Calculated properties

Compound, Space group, Case, Method, Result, expt.
CuSi2P3, No. 9, "Si vacancy (V_{Si}), site 4a at 0.01 0.25 0.5, in the growth that favours it most", r2SCAN with HSE06 band edges, formation energy with the Fermi level at midgap 2.29 eV, -
layered RhLiO2, -, at 300 K, DFT (r2SCAN), "median v_g (heat carriers, highest-κ direction) 3.1 km/s; median heat-carrier lifetime in the most thermally conductive direction 1.6 ps", -
MgNi4P3, P4/mmm, -, DFT (r2SCAN), atomic volume 12.6 Å³/atom, -
HfSeS/hafnium disulfide van der Waals heterostructure, -, -, r2SCAN+rVV10 with HSE06 band edges, barrier height for electrons going from HfS2 to HfSeS 0.145 eV, -
MgCu4Sn-type Ni4MgPr, -, -, DFT (r2SCAN), average on-site force constant of Pr 153 N/m; average on-site force constant of Mg 73 N/m; average on-site force constant of Ni 107 N/m, -
triclinic zinc molybdenum oxide, -, -, DFT (LDA), E_form -2.04 eV atom⁻¹, formation enthalpy = -1139.7 kJ/mol
MgSnN2, I-42d, at 600 K, DFT (r2SCAN), median phonon mean free path for heat conduction 110 nm; median phonon group velocity (heat-carrying modes) 3.8 km/s; median heat-carrier lifetime 26 ps, -
CdZn3S2Se2, Cm, "(010) surface, 4.0 Å film", hybrid DFT (HSE06), computed lowest direct band-gap energy E_dir 3.430 eV, -